* rhombohedral SnMgPb2Te4 (space group R3m, no. 160), +1% isotropic strain within the (11-20) plane: DFT (r2SCAN) strain energy per atom 1.276 meV/atom, average in-plane normal stress (+ tensile, − compressive) 0.565 GPa
* HgGa2Se2 (space group R-3m), holes: r²SCAN+SOC Seebeck coefficient α for a doping density of 1e+18/cm³ at 600 K 560 μV K⁻¹, Seebeck coefficient α for a doping density of 1e+19/cm³ at 600 K 362 μV K⁻¹, Seebeck coefficient α for a doping density of 1e+20/cm³ at 600 K 176 μV K⁻¹, Seebeck coefficient α for a doping density of 1e+21/cm³ at 600 K 62 μV K⁻¹
* La2Ni3P4 (space group P-4m2): PET-OMat-S (machine-learned potential) minimum optical phonon frequency ω_min at the Γ point (imaginary modes negative) 89.77 cm-1
* monoclinic Ga2Zn8Ag (space group C2/m, no. 12): DFT (r2SCAN) shortest Zn–Zn distance 2.54 Å, NN Zn–Ga separation 2.57 Å, NN Ag–Zn separation 2.63 Å
* Ba2TiO4(010) [P21/c] with a Ta2C(10-10) [P-3m1] overlayer: r²SCAN+rVV10 shortest film–substrate distance 1.99 Å, potential step due to the interface dipole 3.11 eV
* rhombohedral FeInB2O6 (space group R-3, no. 148): r²SCAN+U formation energy per atom -2.28 eV/atom
* K2NaH2F (space group Cm), +2.4% biaxial strain in the (001) plane, other dimensions held: DFT (PBEsol) minimum optical phonon frequency ω_min at the Γ point (imaginary modes negative) -124.8 cm-1, mean electronic dielectric constant ε_∞ 2.617, zero-frequency electronic refractive index (directional average) 1.618
* tetragonal BaMnCm2S5 (space group I4/mcm, no. 140): DFT (r2SCAN) E_hull 26 meV/atom, energy of cohesion 5.13 eV/atom, density 6.72 g cm⁻³, M_tot 0.00 μB per formula unit, formation energy per atom including spin-orbit coupling -2.045 eV/atom
* orthorhombic CaLiGe (space group Pnma, no. 62): DFT (r2SCAN) shear modulus 25.4 GPa, E 62.9 GPa, Poisson coefficient 0.24, density 3.08 g cm⁻³, B 39.9 GPa, Ranganathan–Ostoja-Starzewski anisotropy index 0.34
* orthorhombic Na2CoPO4F (space group Pbcn, no. 60): r²SCAN+U E_hull 0.0 meV/atom, density 3.47 g cm⁻³
* V3Rh2Pt (space group P4/mmm): HSE12s volume per atom 13.3 Å^3/atom
* orthorhombic NiTaP (space group Pnma, no. 62), (013) surface, spin-restricted: DFT (PBEsol) surface formation energy 2.17 J/m²